First-principles data

| Compound | Symmetry | Theory | Electrons per atom (filled shells, Hf 5d) | Band centre from the Fermi level (filled shells, Hf 5d) [eV] | Electrons per atom (filled shells, Zr 4d) | Band centre from the Fermi level (filled shells, Zr 4d) [eV] | Electrons per atom (filled shells, In 5s) | Band centre from the Fermi level (filled shells, In 5s) [eV] |
|---|---|---|---|---|---|---|---|---|
| Hf1 In5 Zr6 | #10 | r2SCAN | 3.0 | -1.34 | 3.1 | -1.46 | 1.1 | -6.06 |